First-principles data

| Compound | Space group | Case | Functional | Remark | Result | experiment |
|---|---|---|---|---|---|---|
| CuCoF4 | I4/mcm | - | r2SCAN+U | - | formation energy -2.06 eV per atom | - |
| SnCd3STe3 | P3m1 | - | HSE | - | calculated band gap 0.42 eV | - |
| MAX-phase Ti2AlN(10-10) slab | - | 12.8 Å film | GGA-PBEsol | - | surface energy 2.83 J/m² | - |
| CrBrCl | Cm | - | r2SCAN+U+rVV10 | - | hole density of states mass 8.0 m_e; effective density of valence states at 300 K 5.7e+20 per cm³; distance to the next valence band of its spin 0.82 eV | - |
| Nb2O5(100) on HfO2(011) [Pbca] | - | - | r2SCAN+rVV10 | - | work of separation 1.89 J/m²; shortest distance across 2.00 Å; interface dipole 0.64 eV | - |
| L12 CrPt3 | Pm-3m | - | GGA-PBEsol | - | density of states within about 0.2 eV of the Fermi level 1.178 states/eV per atom; mean Fermi velocity 3.251 10⁵ m/s; spin polarisation near the Fermi level 56.55 %; largest spin moment on one atom 2.693 μB | ordered moment 2.22 μB (for Cr, 300 K, ordered alloy) |
| Tl3Tb2ErSe6 | C2/m | - | r2SCAN+rVV10 shifted to the HSE06 gap | - | refractive index at 589 nm (along a) 2.95; refractive index at 589 nm (along b) 2.95; refractive index at 589 nm (perpendicular to the ab plane) 3.07 | - |
| olivine-type CaYGaO4 | - | - | r²SCAN | - | rms displacement at 298 K (Ga, a) 0.072 Å; rms displacement at 298 K (Ga, b) 0.076 Å; rms displacement at 298 K (Ga, c) 0.060 Å; rms displacement at 298 K (O, a) 0.081 Å; rms displacement at 298 K (O, b) 0.082 Å; rms displacement at 298 K (O, c) 0.076 Å | - |
| C16H13BBrNO2 | P21 | - | r2SCAN+rVV10 | - | mean Bader charge (C) 0.06 e; mean Bader charge (H) 0.06 e; mean Bader charge (B) 2.28 e; mean Bader charge (O) -1.33 e; mean Bader charge (N) -1.29 e; mean Bader charge (Br) -0.11 e | - |
| Cu5Al | Cmmm | - | r²SCAN | - | density of states within about 0.2 eV of the Fermi level 0.286 states/eV per atom | - |
| C6H9TlF3NO | P21/c | - | optPBE-vdW | doubtful | mean electron effective mass 3.64 electron masses | - |
| DyPtGa | Pnma | - | r²SCAN | - | plasma frequency 4.13 eV; rms Fermi velocity 5.04 ×10⁵ m/s; resistivity times mean free path 15.4 ×10⁻¹⁶ Ω m²; lowest plasma frequency 3.43 eV; highest plasma frequency 4.50 eV; resistivity times mean free path along best axis 12.6 ×10⁻¹⁶ Ω m² | - |
| Sc5Si2Te | Fmmm | substitutional phosphorus impurity at the tellurium site (P_Te), 1 in 4 | GGA-PBEsol | - | substitution energy -0.28 eV | - |
| VTe4O12 | P1 | - | r²SCAN | - | elastic constant (C24) 2.2 GPa; elastic constant (C25) 10.4 GPa; elastic constant (C26) -27.1 GPa; elastic constant (C34) -16.6 GPa; elastic constant (C35) -16.6 GPa; elastic constant (C36) 8.6 GPa | - |
| orthorhombic SrHfO3 | Pnma | hafnium vacancy (V_Hf), in the growth that favours it most | r2SCAN with HSE06 band edges | further charges may be stable | formation energy with Fermi level at valence band top (charge +3) 3.32 eV; formation energy with Fermi level at valence band top (charge +2) 4.58 eV; formation energy with Fermi level at valence band top (charge +1) 5.80 eV; formation energy with Fermi level at valence band top (charge 0) 7.01 eV; formation energy with Fermi level at valence band top (charge -1) 8.92 eV | - |
| RuRhPtAl3 | Amm2 | - | r²SCAN | - | lowest optical phonon at the zone centre (negative if imaginary) 112.0 cm⁻¹ | - |